Calculated properties

TaNO [C2/m, no. 12], -3% uniaxial strain along [001] by DFT-PBEsol -> lowest zone-center optical phonon frequency (negative if imaginary) 52.92 cm-1, average ε$_{∞}$ 7.562, directionally averaged long-wavelength refractive index 2.750
SrScSb [I4/mmm] by DFT (r2SCAN) -> lowest zone-center optical phonon frequency (negative if imaginary) 73.27 cm-1
CsRb$_{2}$KH$_{4}$ [P4/mmm, no. 123] by hybrid DFT (HSE06) -> lowest zone-center optical phonon frequency (negative if imaginary) 43.50 cm-1
magnesium thiogallate (MgGa$_{2}$S$_{4}$) [P$\bar{4}$2m, no. 111] by PBEsol+D3 -> lowest zone-center optical phonon frequency (negative if imaginary) 100.4 cm-1
K$_{3}$In$_{2}$Br$_{5}$ [I4/mmm, no. 139], +1.12% shear strain between [110] and [001] by hybrid DFT (HSE06) -> lowest zone-center optical phonon frequency (negative if imaginary) 16.17 cm-1
Ge$_{2}$S$_{3}$ [R$\bar{3}$m, no. 166] by rev-vdW-DF2 -> lowest zone-center optical phonon frequency (negative if imaginary) 60.94 cm-1
Ba$_{2}$TiSnO$_{6}$ [Fm$\bar{3}$m, no. 225] by DFT-PBEsol -> lowest zone-center optical phonon frequency (negative if imaginary) 120.2 cm-1, mean phonon thermal conductivity κ$_{ph}$ at a temperature of 300 K 7.223 W/m-K, lattice thermal conductivity (κ$_{xx}$ + κ$_{yy}$ + κ$_{zz}$)/3 at room temperature with one isotope per element 7.282 W/m-K
BaPdBiO$_{6}$ [P312, no. 149], on the lattice of BaPdSbO6 by hybrid DFT (HSE06) -> lowest zone-center optical phonon frequency (negative if imaginary) -686.8 cm-1